Simulation summary

MgCo₄P₁₂O₃₆ [P1] by r2SCAN+U -> mean Bader charge (Mg) 1.77 e, mean Bader charge (Co) 1.74 e, mean Bader charge (P) 3.88 e, mean Bader charge (O) -1.53 e
YIr₃Zn₂ [P6/mmm] by DFT-r2SCAN -> resistivity times mean free path along worst axis 14.9 ×10⁻¹⁶ Ω m²